Simulation summary

Al substituting for Si at the IrSi(001)/Si(111) interface, 1.3×10¹⁴ per cm²; HSE06 hybrid DFT (remark: another sort of site lies lower; the contact is strongly strained; an idealized interface; the same calculation in r2SCAN failed its lab check); segregation energy from bulk Si -1.60 eV; segregation energy from bulk IrSi -0.43 eV; impurity energy in bulk IrSi relative to bulk silicon -1.17 eV
Sc2ZnSnO6 (No. 146); MACE-MPA-0 (machine-learned potential); stiffness matrix element C44 53.05 GPa; Poisson's ratio νH in the Hill approximation 0.317; vL (polycrystal) 6.606 km/s; S-wave velocity of the polycrystalline material 3.421 km/s; θD from the mean sound velocity 497.7 K
CaPd3Si2 (No. 74); r2SCAN meta-GGA; dNN(Pd–Si) 2.44 Å; dNN(Ca–Pd) 3.10 Å
Rb2TlPuO6 (No. 139); HSE06 hybrid DFT; calculated electronic band gap 2.86 eV